First-principles data

Q: What does r2SCAN+rVV10 give for hexagonal NaLi2SF (P6_3/mmc)?
A: The cell volume (Z = 2) is 150.9 Å³ and the volume per atom is 15.09 Å³.

Q: What does HSE06 give for tetragonal V3Ni2 (I4/mmm)?
A: The cell volume is 118.0 Å³ and the number of atoms in the cell is 10.